formula  space group  system  theory  result
zircon-type ThGeO4  -  -  DFT-HSE06  heat of formation -2.90 eV/atom
MnNaCl3  R-3, no. 148  -  SevenNet-l3i5 (machine-learned potential)  lowest zone-center optical phonon frequency (negative if imaginary) 78.37 cm-1
BaSb  P-62m, no. 189  -  r2SCAN+rVV10  u_rms,∥c(Ba, 298 K) 0.119 Å; √⟨u_⊥c²⟩ of Ba at 298 K 0.115 Å; u_rms,∥c(Sb, 298 K) 0.113 Å; √⟨u_⊥c²⟩ of Sb at 298 K 0.122 Å
Y5Ru4Ga  P4/mmm  -  DFT-r2SCAN  unscreened plasma energy of the conduction electrons 5.69 eV; minimum principal-axis bare plasma energy ħω_p,min 4.66 eV; lowest bulk plasmon energy 11.82 eV; −ε1/ε2 at 633 nm 0.13; absorptance averaged over the solar spectrum in the opaque limit 43 %; daylight transmittance of a 10 nm film 36 %
ZnCa2AsN  P2_1/m, no. 11  at T = 300 K  DFT-r2SCAN  a-axis lattice thermal conductivity 4.0 W/(m K); b-axis lattice thermal conductivity 5.3 W/(m K); κ_lat (c axis) 2.9 W/(m K)
CdBa2AsP  Cmc2_1, no. 36  -  r2SCAN+rVV10  E_above_hull 6 meV per atom; energy of cohesion 3.60 eV/atom; mass density 5.25 g/cm^3
CdAl3La4  C2/m, no. 12  -  DFT-PBEsol  Debye temperature (elastic) 257.3 K
Pb3SnTe4  Cmmm  -  PET-MAD-S 1.6 (machine-learned potential)  heat of formation -0.46 eV/atom